{"compound": "Hg2CdTeSe2", "space_group": "Cmc2_1", "system": "H interstitial", "method": "r2SCAN+rVV10, against HSE06's band edges", "defect formation energy of interstitial hydrogen in the +1 charge state for EF at the top of the valence band [eV]": 0.72}